DFT results

* CaAu (Cmcm, #63): HSE06 unit cell volume (8 atoms) 207.0 Å³, volume per atom 25.87 Å³
* hexagonal CdSe: r2SCAN unit cell volume 115.2 Å³, number of formula units Z 2, volume per atom 28.81 Å³
* Ti6ReOs4Bi (P4/mmm, #123): r2SCAN unit cell volume 193.8 Å³, number of atoms in the cell 12
* CrIr3 (P63/mmc): r2SCAN volume of the unit cell 109.4 Å³, number of atoms in the cell 8, volume per atom 13.68 Å³
* Mg16Zr7SbO32 (P2/m, #10): r2SCAN unit cell volume 1447 Å³, number of atoms in the cell 112, volume per atom 12.92 Å³
* NiGe (P213, #198): PET-OMat-S (machine-learned potential) volume of the conventional unit cell 105.4 Å³, number of formula units Z 4
* Hf3Sb (I-4, #82): PBEsol conventional cell volume (32 atoms) 693.1 Å³
* PtNiSn2 (P-3m1): PBE unit cell volume (Z = 1) 76.77 Å³
* Tl2RuO4 (Pnma, #62): r2SCAN+U cell volume 537.0 Å³, number of atoms in the cell 28, volume per atom 19.18 Å³
* PtAu (P4/mmm, #123): r2SCAN+rVV10 volume of the unit cell (2 atoms) 32.44 Å³
* Ta5W4Cu (P4/mmm): r2SCAN cell volume V 164.7 Å³, number of formula units Z 1
* KTaTeO6 (Imma, #74): HSE06 volume of the unit cell 538.2 Å³, number of formula units Z 4